Formula & Symmetry & Functional & Result \\
\hline
wurtzite ZnS & - & DFT (PBEsol) & cell volume V (4 atoms) 76.83 Å³ \\
HfPbSi2O8 & I-4m2 & DFT (r2SCAN) & cell volume V (Z = 2) 268.4 Å³ \\
Nb$_{3}$Al$_{2}$N & P4$_{1}$32 & DFT (r2SCAN) & cell volume V 348.0 Å³; number of atoms in the cell 24 \\
ZrTiGe$_{2}$O$_{8}$ & I-4 & vdW-DF3-opt2 & cell volume V 241.8 Å³; number of formula units Z 2; volume per atom 10.07 Å³ \\
Mg$_{4}$Sb$_{2}$N & I4/mmm & PET-OMAD-S (machine-learned potential) & cell volume V (14 atoms) 270.8 Å³ \\
Ba3MgSb2O9 & P-3m1 & DFT (r2SCAN) & cell volume V 204.9 Å³; number of atoms in the cell 15 \\
InGaSe2 & R3m & PBE+D3(BJ) & cell volume V (hexagonal axes, 12 atoms) 320.5 Å³ \\
Nb$_{5}$Pt$_{3}$O & P6$_{3}$/mcm & DFT (r2SCAN) & cell volume V (Z = 2) 278.8 Å³ \\
LiSr$_{3}$MgAs$_{3}$ & Pm & DFT (r2SCAN) & cell volume V (Z = 1) 218.4 Å³ \\
NiTa2O6 & P42/mnm & hybrid DFT (HSE06) & cell volume V 203.6 Å³; number of formula units Z 2 \\
La$_{2}$Au$_{6}$Ga & P-3m1 & DFT (r2SCAN) & cell volume V (Z = 1) 195.2 Å³ \\
LiClO$_{4}$ & P-1 & DFT (r2SCAN) & cell volume V 147.1 Å³; number of formula units Z 2 \\
In$_{3}$B$_{2}$As$_{4}$Sb & R3m & PBEsol+D3(BJ)-ATM & cell volume V (hexagonal axes) 671.6 Å³; number of formula units Z 3; volume per atom 22.39 Å³ \\
CaZnGe & P63/mmc & BEEF-vdW & cell volume V (6 atoms) 135.8 Å³ \\
bcc Cr & - & PET-MAD-S 1.6 (machine-learned potential) & cell volume V (2 atoms) 22.89 Å³ \\
Y$_{2}$Sc$_{2}$InN$_{5}$ & R3m & PET-OMAD-S (machine-learned potential) & cell volume V (hexagonal axes) 379.7 Å³; number of formula units Z 3 \\
SrPt$_{3}$Ag$_{2}$ & P6/mmm & SevenNet-0 (machine-learned potential) & cell volume V (6 atoms) 118.8 Å³; volume per atom 19.80 Å³ \\
vacancy-ordered double perovskite Cs$_{2}$ZrBr$_{6}$ & - & DFT (PBEsol) & cell volume V 1258 Å³; number of atoms in the cell 36 \\
Co$_{3}$Pt$_{2}$Fe$_{3}$ & R-3m & DFT (PBEsol) & cell volume V (hexagonal axes) 294.2 Å³; number of atoms in the cell 24 \\
InAl$_{5}$N$_{6}$ & R3 & DFT (r2SCAN) & cell volume V (hexagonal axes) 401.5 Å³; number of atoms in the cell 36 \\
CoAs & Pnma & PET-MAD-S 1.6 (machine-learned potential) & cell volume V 104.9 Å³; number of atoms in the cell 8; volume per atom 13.11 Å³ \\
CoHfF$_{6}$ & P-1 & r2SCAN+U & cell volume V (8 atoms) 117.7 Å³ \\
LaSc2Br3At6 & Cm & rVV10 & cell volume V (24 atoms) 941.7 Å³ \\
Sr$_{6}$Pb$_{2}$TeBr$_{14}$ & Cm & HSE06+D3 & cell volume V (Z = 2) 1374 Å³ \\
Cs$_{2}$HfF$_{6}$ & P-3m1 & LAK & cell volume V (9 atoms) 172.3 Å³; volume per atom 19.15 Å³ \\
Ni$_{8}$LiCu$_{3}$ & P-3m1 & DFT (r2SCAN) & cell volume V (12 atoms) 129.1 Å³ \\
BiCa$_{2}$HfO$_{6}$ & #146 & MACE-MPA-0 (machine-learned potential) & cell volume V (hexagonal axes) 432.4 Å³; number of atoms in the cell 30; volume per atom 14.41 Å³ \\
H3PO2 & P21 & r2SCAN+D4 & cell volume V 123.5 Å³; number of formula units Z 2 \\
Hf5TiMo2Ga4 & Cm & r2SCAN+SOC & cell volume V 425.0 Å³; number of formula units Z 2 \\
CsFeSiO$_{4}$ & Cc & DFT (r2SCAN) & cell volume V (Z = 4) 483.3 Å³; volume per atom 17.26 Å³ \\
SrTiO$_{3}$ & R3m & DFT (PBEsol) & cell volume V (hexagonal axes) 177.6 Å³; number of formula units Z 3; volume per atom 11.84 Å³ \\
Mn5Ni5Ga2 & Amm2 & DFT (r2SCAN) & cell volume V 310.6 Å³; number of atoms in the cell 24; volume per atom 12.94 Å³ \\